DFT results

[r2SCAN meta-GGA] LaB2C2 in No. 127: compression modulus = 169 GPa